Calculated properties

BaBrSe [Immm], under uniaxial strain of -4.5% in the [010] direction, other dimensions fixed; DFT (r2SCAN); lowest optical phonon at the zone centre (negative if imaginary): 44.42 cm⁻¹; mean electronic relative permittivity: 3.779; long-wavelength refractive index (mean over directions): 1.944
BiHf2NaO6 [Imm2], uniaxially strained by -2% along [001]; hybrid DFT (HSE06); computed smallest direct gap: 4.430 eV; energy relative to the unstrained cell: 2.933 meV/atom; uniaxial stress, positive in tension: -3.504 GPa